{"formula": "hexagonal Laves phase LaOs2", "xc": "vdW-DF2", "conventional cell volume [Å³]": 253.2, "number of formula units Z": 4, "volume per atom [Å³]": 21.10}
{"formula": "HfSeI2", "sg": "R3m, #160", "xc": "r²SCAN", "conventional cell volume (hexagonal axes) [Å³]": 433.9, "number of atoms in the cell": 12, "volume per atom [Å³]": 36.16}
{"formula": "Ca4N2ClI", "sg": "R-3m, #166", "xc": "r²SCAN+D4", "conventional cell volume (hexagonal axes) [Å³]": 495.2, "number of atoms in the cell": 24}
{"formula": "Ca2Bi2O7", "sg": "P-1, #2", "xc": "r²SCAN+rVV10", "conventional cell volume [Å³]": 347.0, "number of atoms in the cell": 22}
{"formula": "Y3GaSe4S2", "sg": "P1, #1", "xc": "r²SCAN", "conventional cell volume [Å³]": 501.3, "number of atoms in the cell": 20, "volume per atom [Å³]": 25.06}
{"formula": "Nb2Ga7C", "sg": "R-3m, #166", "xc": "GGA-PBEsol", "conventional cell volume (hexagonal axes, 30 atoms) [Å³]": 486.6, "volume per atom [Å³]": 16.22}
{"formula": "AlGa3N4", "sg": "Pc, #7", "xc": "GFN1-xTB (tight binding)", "conventional cell volume (16 atoms) [Å³]": 204.9}
{"formula": "Mn2Rh4Se3S5", "sg": "R3m, #160", "xc": "r²SCAN", "conventional cell volume (hexagonal axes, 42 atoms) [Å³]": 796.7, "volume per atom [Å³]": 18.97}
{"formula": "Ga2NSb", "sg": "Pmc21, #26", "xc": "optPBE-vdW", "conventional cell volume [Å³]": 157.7, "number of atoms in the cell": 8, "volume per atom [Å³]": 19.71}
{"formula": "Zr2GeS5Te", "sg": "Cm, #8", "xc": "LDA", "conventional cell volume (Z = 2) [Å³]": 413.4}
{"formula": "Ba3Zr2Te3S4", "sg": "I4/mmm, #139", "xc": "r²SCAN+rVV10", "conventional cell volume [Å³]": 724.8, "number of atoms in the cell": 24}
{"formula": "NiPtGe", "sg": "F-43m, #216", "xc": "SCAN", "conventional cell volume (12 atoms) [Å³]": 175.0}
{"formula": "Sc4Ag2LiAl", "sg": "R-3m, #166", "xc": "r²SCAN", "conventional cell volume (hexagonal axes) [Å³]": 481.2, "number of formula units Z": 3}
{"formula": "B2 NiAl", "sg": "Pm-3m", "xc": "r²SCAN", "conventional cell volume (2 atoms) [Å³]": 23.43, "volume per atom [Å³]": 11.72}
{"formula": "B2 RuZr", "xc": "GGA-PBEsol", "conventional cell volume (2 atoms) [Å³]": 33.79}
{"formula": "L12 Ni3Fe", "xc": "EAM (force field)", "conventional cell volume (Z = 1) [Å³]": 41.47}